First-principles data

When holes in BiCdS2Br in C2/m is calculated with HSE06 + SOC, the Seebeck coefficient at 900 K and a carrier concentration of 1e+18 cm⁻³ is 775 μV/K, the Seebeck coefficient at 900 K and a carrier concentration of 1e+19 cm⁻³ is 577 μV/K, the Seebeck coefficient at 900 K and a carrier concentration of 1e+20 cm⁻³ is 380 μV/K and the Seebeck coefficient at 900 K and a carrier concentration of 1e+21 cm⁻³ is 192 μV/K.
We ran HSE06 + SOC on holes in Ba2LaAg5S6 in C2/m and found that its Seebeck coefficient at 900 K and a carrier concentration of 1e+18 cm⁻³ is 696 μV/K, its Seebeck coefficient at 900 K and a carrier concentration of 1e+19 cm⁻³ is 498 μV/K, its Seebeck coefficient at 900 K and a carrier concentration of 1e+20 cm⁻³ is 305 μV/K and its Seebeck coefficient at 900 K and a carrier concentration of 1e+21 cm⁻³ is 143 μV/K.
We ran r2SCAN + SOC on Mn1 O8 Tc2 in C2/m and found that its MAE per unit volume is 0.094 MJ/m³ and its magnetic anisotropy ΔE is 0.091 meV per magnetic atom.
We ran r2SCAN+U on CaVO2 in R-3m and found that its mean free path at which the normalized cumulative κ$_{ph}$ reaches 0.5 at 300 K in r²SCAN+U BTE calculations is 50.5 nm and its 4-phonon to total scattering rate ratio τ$_{4ph}$⁻¹/τ$_{tot}$⁻¹ for heat-carrying modes (phonon BTE, r2SCAN+U, 300 K) is 5.3 %.